HSE06+BSE run on C6H11NO5 (space group P1), +1.5% uniaxial strain along [010], other dimensions held finished: lowest direct exciton binding energy = 3.232 eV, excitation energy of the lowest-lying bright excitonic state = 5.929 eV, n_BSE(589 nm) = 1.651